Calculated properties

We ran DFT (r2SCAN) on AlHfIr$_2$Y (I-4m2) (on the lattice of YTiIr2Al) and found that its density of states within about 0.2 eV of the Fermi energy is 0.629 states/eV per atom.
We ran DFT (PBEsol) on YAuO2 (P63/mmc) (remark: without LO-TO splitting) and found that its highest-frequency Γ mode without LO–TO splitting is 684 cm^-1.